Crystal, Symmetry, Theory, Result
In4AsP3, Pm-3m, HSE, cell volume 169.4 Å³; number of formula units Z 1
W2V3C5, P-6m2, r²SCAN, cell volume (Z = 1) 97.33 Å³
TiMo3C2P2, P3m1, MACE-MPA-0 (machine-learned potential), cell volume (Z = 1) 97.25 Å³
NaCaP, No. 216, GGA-PBEsol, cell volume (12 atoms) 302.3 Å³